KI3 (Pnma), element: K | r2SCAN, harmonic, at constant volume | r2SCAN harmonic phonon heat capacity at 298 K 98.8 J/(mol K)
Ga3CrSc2 (P63/mmc) | r²SCAN | hull distance 21 meV/atom | cohesion energy 3.87 eV per atom | density of states at the Fermi energy 0.24 per eV per atom | γ_band 3.42 mJ/(mol K²) | mass density 5.65 g/cm3
Zn2Ag3Ba2 (Cmcm) | r²SCAN | hull distance 64 meV/atom | cohesion energy 2.45 eV per atom | density of states at the Fermi energy 0.55 per eV per atom | γ_band 9.03 mJ/(mol K²) | mass density 6.51 g/cm3
BaNiPF (P4/nmm), -1.6% biaxial strain in the (001) plane | PBEsol+DMFT | Sommerfeld parameter γ 3.484 mJ/(mol K²)
In2ZnCa3 (Cmmm) | r²SCAN | hull distance 26 meV/atom | cohesion energy 2.55 eV per atom | density of states at the Fermi energy 0.51 per eV per atom | γ_band 7.20 mJ/(mol K²) | mass density 4.25 g/cm3
Ga4Ni13Sc6 (Im-3m) | r²SCAN | hull distance 0.0 meV/atom | cohesion energy 4.74 eV per atom | density of states at the Fermi energy 0.46 per eV per atom | γ_band 24.8 mJ/(mol K²) | mass density 6.86 g/cm3
CoNiB2 (Amm2) | PBEsol+DMFT | Sommerfeld parameter γ 6.176 mJ/(mol K²)
V2Rh2Au (P4/mbm) | r²SCAN | hull distance 81 meV/atom | cohesion energy 5.01 eV per atom | density of states at the Fermi energy 0.77 per eV per atom | γ_band 9.05 mJ/(mol K²) | mass density 11.42 g/cm3 | E_form (SOC) -0.283 eV per atom
ZnRh3Ca3 (Cmcm) | r²SCAN | hull distance 1 meV/atom | cohesion energy 3.90 eV per atom | density of states at the Fermi energy 0.38 per eV per atom | γ_band 6.23 mJ/(mol K²) | mass density 5.61 g/cm3
Cd2Sn2Bi3P (C2) | r2SCAN+rVV10, harmonic, at constant volume | r2SCAN harmonic phonon heat capacity at 298 K 192.0 J/(mol K)
FeCs3Br5 (I4/mcm) | r2SCAN+U+rVV10 | heat capacity Cv at 50 K 152.1 J/(mol K) | heat capacity Cv at 100 K 194.4 J/(mol K) | heat capacity Cv at 200 K 215.1 J/(mol K) | heat capacity Cv at 298 K 219.6 J/(mol K) | heat capacity Cv at 600 K 223.2 J/(mol K) | heat capacity Cv at 1000 K 224.1 J/(mol K)
NbV2Ru3 (Pmma) | r²SCAN | cohesion energy 6.05 eV per atom | density of states at the Fermi energy 0.41 per eV per atom | γ_band 5.76 mJ/(mol K²) | mass density 9.62 g/cm3
Ga4Ba5 (C2/m) | r²SCAN | hull distance 26 meV/atom | cohesion energy 2.81 eV per atom | density of states at the Fermi energy 0.51 per eV per atom | γ_band 10.89 mJ/(mol K²) | mass density 5.06 g/cm3
VCr (Imma) | r²SCAN | hull distance 36 meV/atom | cohesion energy 4.04 eV per atom | density of states at the Fermi energy 0.91 per eV per atom | γ_band 4.28 mJ/(mol K²) | mass density 6.79 g/cm3
FeYLa2Sr (P4/mmm) | r²SCAN | hull distance 188 meV/atom | cohesion energy 3.51 eV per atom | density of states at the Fermi energy 0.75 per eV per atom | γ_band 8.80 mJ/(mol K²) | mass density 4.78 g/cm3
Ni5P6O22 (P21/c) | r2SCAN+U | hull distance 103 meV/atom | density of states at the Fermi energy 0.25 per eV per atom | γ_band 19.1 mJ/(mol K²) | mass density 3.40 g/cm3